| Crystal | Symmetry | System | Method | Result |
|---|---|---|---|---|
| monoclinic GaCl₂I | C2/m | 6 GPa | r²SCAN+D3(BJ) | lowest zone-centre optic mode frequency (negative when imaginary) -27.83 1/cm |
| orthorhombic TlHBr | Immm | - | HSE06 | calculated VBM–CBM gap 3.16 eV |
| I4/m Nb₄N₅ (100)/P4₂/mnm GeO₂ (100) stack | - | - | r²SCAN+rVV10 | minimum distance across the interface d_min 2.12 Å; interfacial dipole -2.41 eV |
| rhombohedral intermetallic Ce₂Ni₅Zn₂ | R3̄m | - | r²SCAN | Im ε_inter at ħω = 3 eV 15; Im ε_inter at ħω = 5 eV 7.0 |